First-principles data

Within r²SCAN, BaSrV$_{4}$N$_{8}$ [P$\bar{3}$1m] is found to have a one-dimensional rms displacement of Ba atoms at 0 K of 0.038 Å, a one-dimensional rms displacement of Sr atoms at 0 K of 0.043 Å, a one-dimensional rms displacement of V atoms at 0 K of 0.037 Å and a one-dimensional rms displacement of N atoms at 0 K of 0.060 Å.
olivine-type LiInSiO$_{4}$ was studied in HSE06, where its computed energy gap equals 5.08 eV.
monolayer WSSe (S side down) on TiC(100) was studied in r2SCAN+rVV10, where its rigid work of separation equals 0.440 J m⁻², its interfacial spacing equals 3.113 Å, its work function Φ of the contact equals 4.674 eV and its sheet-induced vacuum level shift equals -0.742 eV.
HfOSe [P213] was studied in r²SCAN, where its energy above the ground-state hull equals 65 meV atom⁻¹, its E$_{coh}$ equals 6.52 eV per atom, its ρ equals 9.28 g cm⁻³ and its formation energy with SOC equals -2.607 eV per atom.
Within r²SCAN, Ca$_{2}$Au$_{3}$In$_{4}$ [Pnma] is found to have a Fermi-level density of states of 0.40 per eV per atom.
Within r²SCAN, a (102)-oriented surface of EuCuTeF [P4/nmm] (outermost layer CuF, subsurface Te) is found to have a surface energy per unit area of 0.38 J m⁻².
Within vdW-DF-C09, IrPtCu$_{2}$Al$_{2}$ [Fmm2] (remark: doubtful: it includes the strain energy of another functional's geometry) is found to have a formation enthalpy of -0.09 eV per atom.
ZnGa4As4S [R3m] was studied in r²SCAN (remark: signs depend on the cell's orientation), where its second-harmonic generation coefficient d33 equals -91.0 pm/V, its second-harmonic generation coefficient d22 equals 69.4 pm/V and its second-harmonic generation coefficient d31 equals 39.8 pm/V.
A (001)-oriented surface of SmCrO$_{4}$Br [C2/m] was studied in band alignment in G0W0 (on r2SCAN's bands) (remark: 4f levels left out), where its surface G0W0 ionization potential equals 8.04 eV.
Within r2SCAN+rVV10, amorphous silicon calcium oxynitride (Si$_{0.88}$Ca$_{0.12}$O$_{0.734}$N$_{0.764}$) (remark: a learned potential made the glass) is found to have an electronic dielectric constant of 3.12 and a static dielectric constant (electronic + ionic) of 7.09.
La$_{8}$Zn$_{7}$C$_{8}$Sb [Cm] was studied in r²SCAN, where its net magnetic moment μ equals 0.00 μB per atom.
Within r²SCAN, a (111)-oriented surface of Ca$_{2}$AgSi$_{3}$ [Fmmm] (outermost layer AgSi, subsurface 2 Ca) is found to have an electron work function of 3.42 eV.